DFT results

With rSCAN, we obtain for Nb2C [P-3m1] a formation energy of -0.6 eV/atom. Experiment gives Nb2C (β) a formation enthalpy of -195 kJ/mol (298.15 K).

Calculations on tavorite-type lithium nickel fluorosulfate with r²SCAN+U yield a rms displacement along one axis at 0 K (Li) of 0.092 Å, a rms displacement along one axis at 0 K (Ni) of 0.041 Å, a rms displacement along one axis at 0 K (S) of 0.041 Å, a rms displacement along one axis at 0 K (O) of 0.061 Å and a rms displacement along one axis at 0 K (F) of 0.060 Å.